Computed values

Formula & Space group & Case & Functional & Remark & Result \\
\hline
Na₂Al₄O₇ & P3̄, trigonal & - & DFT (r2SCAN) & - & density 3.30 g/cm³; cohesive energy 5.76 eV/atom \\
MgMn₆Ge₆ & Immm, orthorhombic & - & DFT (r2SCAN) & - & field gradient Vzz (Mg) -0.92 ×10²¹ V/m²; field gradient's asymmetry (Mg) 0.01; quadrupole coupling size (Mg) 4.41 MHz; highest NQR line (Mg) 1.32 MHz \\
Mg₈NiSn₂ & Immm, orthorhombic & - & DFT (r2SCAN) & - & electrons per atom (filled shells, Ni 3d) 9.1; band centre from the Fermi level (filled shells, Ni 3d) -1.68 eV; electrons per atom (filled shells, Sn 5s) 1.8; band centre from the Fermi level (filled shells, Sn 5s) -7.69 eV; electrons per atom (filled shells, Sn 5p) 4.4; band centre from the Fermi level (filled shells, Sn 5p) -2.85 eV \\
TiNb₃Sn₂B₂ & P3m1, trigonal & - & DFT (r2SCAN) & metallic, and in good metals electrons carry most of the heat & bulk over shear modulus 1.73; longitudinal sound speed 6.00 km/s; transverse sound speed 3.43 km/s; mean sound speed 3.81 km/s; Debye temperature 448 K; minimum lattice thermal conductivity 1.1 W/(m K) \\
monoclinic ZrO₂ & - & fluorine–titanium defect pair (Fᵢ–Ti_{Zr}) & DFT (r2SCAN) & Ti_Zr–F_i can rearrange into a lower defect; F_i can rearrange into a lower defect & binding energy (positive if they attract) (Ti_Zr(0) + F_i(-1) → Ti_Zr–F_i(-1)) 0.18 eV; binding energy (positive if they attract) (Ti_Zr(-1) + F_i(-1) → Ti_Zr–F_i(-2)) 0.05 eV \\
Sc2Rh2Ga3 & C2/m & - & DFT (r2SCAN) & - & calculated band gap 0.0 eV \\
Rb₂B₁₂H₁₂ & Fm3̄, cubic & p-type conduction & r²SCAN + SOC & The holes are so heavy that they may hop rather than move in bands, which the calculation assumes & Seebeck coefficient at 300 K (doping 1e+18 per cm³) 882 μV/K; Seebeck coefficient at 300 K (doping 1e+19 per cm³) 683 μV/K; Seebeck coefficient at 300 K (doping 1e+20 per cm³) 485 μV/K; Seebeck coefficient at 300 K (doping 1e+21 per cm³) 288 μV/K \\
Zr₂V₆Sb₉ & P4/nmm, tetragonal & - & DFT (r2SCAN) & - & magnetic moment 0.0 μB per atom \\
LaRhCuSi2 & I-4m2 & - & DFT (r2SCAN) & - & mean interband ε2 from 800 to 2500 nm 31 \\
TlGdMnSe₃ & Cmcm, orthorhombic & - & r²SCAN+rVV10 & - & electron effective mass 4.10 electron masses \\
ZnSn5 & Cmmm & - & DFT (LDA) & doubtful: it relaxed to a cell whose proportions differ from the given one's by over 8% & density of states within about 0.2 eV of the Fermi level 0.483 states/eV per atom \\
ZrNi₆Si₄ & P6̄m2, hexagonal & - & DFT (r2SCAN) & - & elastic constant (C11) 303 GPa; elastic constant (C12) 159 GPa; elastic constant (C13) 147 GPa; elastic constant (C33) 326 GPa; elastic constant (C44) 99.6 GPa \\